At the r²SCAN+rVV10 level, Rb3GdCl6 (#167) shows a volume of the conventional unit cell (hexagonal axes, Z = 6) of 2036 Å³.
At the r²SCAN+U level, BaMoO3 (#123) shows a volume of the unit cell (Z = 2) of 136.1 Å³.
According to r²SCAN+U, NiHfTiO5 (#62) has a cell volume of 391.7 Å³, a number of formula units Z of 4 and a volume per atom of 12.24 Å³.
According to r²SCAN, FeTe (#225) (remark: not the ground state; doubtful) has a unit-cell volume of 174.2 Å³ and a number of formula units Z of 4.
At the GGA-PBEsol level, K4HgP2 (#166) shows a unit cell volume (hexagonal axes) of 732.9 Å³, a number of formula units Z of 3 and a volume per atom of 34.90 Å³.
At the GGA-PBE level, defect chalcopyrite CdIn2Te4 shows a unit cell volume of 521.6 Å³, a number of atoms in the cell of 14 and a volume per atom of 37.26 Å³.
According to r²SCAN, ZnWN2 (#194) has a conventional cell volume (Z = 2) of 79.14 Å³ and a volume per atom of 9.893 Å³.
According to PET-MAD-S 1.6 (machine-learned potential), Sr3Ti2ZrO9 (#123) has a volume of the unit cell (15 atoms) of 191.2 Å³.
At the MACE-MPA-0 (machine-learned potential) level, Ge5C (#44) shows a volume of the unit cell of 224.2 Å³ and a number of atoms in the cell of 12.
At the PET-OMat-S (machine-learned potential) level, InGaO3 (#62) shows a cell volume (20 atoms) of 220.5 Å³.
According to r²SCAN, TaNbSi (Fmmm) has a unit cell volume (24 atoms) of 387.7 Å³.
At the r²SCAN level, BaSb2O6 (#15) shows a volume of the conventional unit cell of 556.2 Å³ and a number of formula units Z of 4.